Simulation summary

SrAg₄Ga (space group Cmmm, no. 65)
functional: r2SCAN meta-GGA
L* value: 88
a*: 1
yellowness (b*): 6
C*ab: 6

Ca₄Ni₂Zn₃ (space group C2/m, no. 12)
functional: r2SCAN meta-GGA
shortest Ni–Zn distance: 2.45 angstrom
shortest Ca–Ni distance: 2.77 angstrom

NaInH₄ (space group Cmcm, no. 63)
functional: HSE06 hybrid DFT
theoretical Eg (direct): 5.620 eV
harmonic mean of the directional hole effective masses: 0.962 m₀

leningradite PbCu₃V₂O₈Cl₂
functional: r2SCAN meta-GGA
band gap pressure coefficient: -10.1 meV/GPa
theoretical volumetric deformation potential of the energy gap: 0.92 eV
theoretical aV (lowest direct gap): 0.64 eV
logarithmic derivative of the magnetic moment with respect to volume: 0.15
bulk modulus −V(∂P/∂V): 91.2 GPa

α-Al₂O₃, carbon–germanium defect pair (C(Al)–Ge(Al))
functional: HSE06 hybrid DFT
metastable (0/-) level relative to the valence band maximum: 5.38 eV
metastable (0/-) level's depth below the conduction band minimum: 2.72 eV

SrThNb2O8 (space group I-4)
functional: r2SCAN meta-GGA
formation energy relative to the convex hull: 20 meV/atom
cohesive energy: 6.99 eV atom⁻¹
volumetric mass density: 6.33 g/cm3
formation energy E_f calculated with spin–orbit coupling (SOC): -3.377 eV atom⁻¹

La₃Bi₂Te (space group Immm, no. 71)
functional: r2SCAN+rVV10
unscreened free-electron (Drude) plasma energy: 3.31 eV
minimum Drude plasma frequency over polarization directions: 3.25 eV
lowest plasmon frequency: 0.96 eV
spectral width of the transmission window above the plasmon: 0.35 eV
fraction of incident sunlight absorbed by an opaque specimen: 64 %
T_vis of a 10 nm film: 40 %

Zr(HPO₄)₂ (space group I4₁cd, no. 110)
functional: r2SCAN meta-GGA
H quadrupolar coupling constant CQ (absolute value): 0.264 MHz
position of the highest-frequency peak in the hydrogen NQR spectrum: 0.205 MHz
P-site Vzz: 2.93 ×10²¹ V/m²
EFG asymmetry parameter η at the P site: 0.18

MnTh2Se5 (space group C2/c)
functional: r2SCAN+rVV10
per-atom electron population of the occupied Mn(3d) states: 5.3
barycentre of the filled part of the Mn 3d band referenced to the valence band edge Ev: -3.03 eV
per-atom electron population of the occupied Th(6d) states: 2.3
per-atom electron population of the occupied Th(5f) states: 0.6
barycentre of the filled part of the Th 5f band referenced to the valence band edge Ev: -2.03 eV
per-atom electron population of the occupied Se(4p) states: 4.6

Ag₂SnTeS₂ (space group Imm2, no. 44), silver-site strontium, growth conditions most conducive to defect formation
functional: r2SCAN+rVV10 with HSE06 band edges
formation energy at the VBM for charge state +1: 0.29 eV
formation energy at the VBM for charge state 0: 1.21 eV

Nb₂PdIn (space group Pmma, no. 51)
functional: r2SCAN meta-GGA
average Nb Bader charge: 0.31 e
average Pd Bader charge: -0.84 e
average In Bader charge: 0.23 e

In₂SiTe (space group I4̄2d, no. 122), holes
functional: HSE06+SOC
S at carrier concentration 1e+18 cm⁻³ and T = 900 K: 610 μV/K
S at carrier concentration 1e+19 cm⁻³ and T = 900 K: 419 μV/K
S at carrier concentration 1e+20 cm⁻³ and T = 900 K: 236 μV/K
S at carrier concentration 1e+21 cm⁻³ and T = 900 K: 100 μV/K

Al₅As₃S₃ (space group Pmm2, no. 25), absolute temperature 600 K
functional: r2SCAN meta-GGA
phononic part of the thermal conductivity for heat flow along the crystallographic a axis: 14 W/mK
lattice thermal conductivity along the b axis: 5.5 W/mK
lattice thermal conductivity κl in the c direction: 8.4 W/mK

HoRuGa₃ (space group Pm3̄m, no. 221)
functional: r2SCAN meta-GGA
unscreened free-electron (Drude) plasma energy: 3.59 eV
lowest plasmon frequency: 16.91 eV
fraction of incident sunlight absorbed by an opaque specimen: 46 %
T_vis of a 10 nm film: 20 %
average interband ε₂ between 800 and 2500 nm: 22

Ta₃NbTe₈ (space group R3̄m, no. 166)
functional: HSE06+D3(BJ)
density of states N(E) averaged over approximately EF ± 0.4 eV: 0.495 states/eV per atom

CdBe₃S₃Se (space group Pmm2, no. 25)
functional: B3PW91
theoretical Eg (direct): 4.031 eV

Na₂PaTe₃ (space group C2/m, no. 12)
functional: r2SCAN+rVV10 shifted to the HSE06 gap
refractive index in the long-wavelength limit: 2.40
high-frequency dielectric constant: 5.76
real refractive index (589 nm): 2.56
double refraction at long wavelengths: 0.110
double refraction for 589 nm light: 0.147
E_onset (direct absorption, α = 1/μm): 2.36 eV

Zn₂Sn₂SbAs₃ (space group C2, no. 5), absolute temperature 600 K
functional: r2SCAN+rVV10
third-order anharmonic force in classically sampled thermal configurations as a percent of the harmonic force: 26
Γ_4ph as a percentage of Γ_total for heat-carrying phonons: 19
percentage of lattice thermal conductivity from wave-like tunnelling: 3

Sr4Bi11 (space group P-1)
functional: r2SCAN+rVV10
Fermi-level density of states: 0.47 per eV per atom

RuRhPt6 (space group P4/mmm)
functional: r2SCAN meta-GGA
volume: 15 Å3/atom

RuMo₈S₁₅ (space group Cm, no. 8)
functional: r2SCAN+rVV10
volumetric mass density: 5.30 g/cm3
formation energy with respect to competing phases: 126 meV/atom
cohesive energy: 5.01 eV atom⁻¹

Ta2Se (space group P4/nmm)
functional: SCAN+rVV10
E_f: -0.5 eV atom⁻¹

Zn₃TeS₂ (space group Cc, no. 9), zinc-site nickel, position 4a, x/a = 0.04, y/b = 0.4, z/c = 0.03
functional: r2SCAN with HSE06 band edges
unpaired-spin count for q = +1: 3
unpaired-spin count for q = 0: 2
unpaired-spin count for q = -1: 1

chalcopyrite AgAlS₂, at 1.5 GPa
functional: r2SCAN+D3(BJ)
static εr: 7